Simulation summary

At the r2SCAN+rVV10 level, K₃Pb₂USe₆ (space group #12) shows a volume of the conventional unit cell (24 atoms) of 729.4 Å³ and a volume per atom of 30.39 Å³.

According to r2SCAN+U, ordered Hf₀.₅Ti₀.₅O₂ (space group #51) has a unit cell volume of 152.9 Å³, a number of atoms in the cell of 12 and a volume per atom of 12.74 Å³.